1. NaOsO3 (space group Pnma): r2SCAN with spin-orbit coupling magnetic canting angle θ 1.87 degrees